At the r²SCAN level, As4 Ga2 Hg1 Si1(100) surface (I$\bar{4}$) shows a specific surface energy of 0.6 J/m^2.
According to r²SCAN, O4 Si1 Zn2(301) surface (I$\bar{4}$2m) (top layer O (out of ZnO), then a half layer of O, Zn (out of ZnO) and Si) has a specific surface energy of 1.0 J/m^2.
At the HSE level, monoclinic Cu$_2$SiS$_3$(010) surface (Cc) (film thickness 5.5 Å) (remark: doubtful: it includes the strain energy of another functional's geometry) shows a specific surface energy of 0.4 J/m^2.
At the r²SCAN level, Ba2 F8 Zr1(011) surface (Pnma) (top layer F, then Ba, F, F and 2 F) shows a specific surface energy of 0.5 J/m^2.
At the r²SCAN level, the (2-1-11) surface of Cr2Te3 (P-31c) shows a specific surface energy of 0.6 J/m^2.
According to r²SCAN, the (01-12) surface of Hf3O (R-3c) has a specific surface energy of 2.2 J/m^2.
At the r²SCAN+rVV10 level, inverse perovskite Sr$_3$GeO(001) surface (Pnma) (remark: perhaps lowered by a distortion) shows a specific surface energy of 0.8 J/m^2.
At the vdW-DF-C09 level, the (010) surface of La3RuSn (P21/m) (3.6 Å film) (remark: doubtful: it includes the strain energy of another functional's geometry) shows a specific surface energy of 1.3 J/m^2.
At the GGA-PBEsol level, Nb2 Ru3 Ti1(110) surface (P4/mmm) (film thickness 8.6 Å) shows a specific surface energy of 2.5 J/m^2.
At the LDA level, Ni1 Pd3(0001) surface (P6$_3$/mmc) (film thickness 8.8 Å) (remark: doubtful: it includes the strain energy of another functional's geometry) shows a specific surface energy of 1.9 J/m^2.
At the r²SCAN level, As1 Cu1 P1 Y1 Zn1(01$\bar{1}$1) surface (P3m1) shows a specific surface energy of 0.6 J/m^2.
According to r²SCAN+U, the (40-3) surface of Y4Cu2O7 (C2/m) has a specific surface energy of 0.8 J/m^2.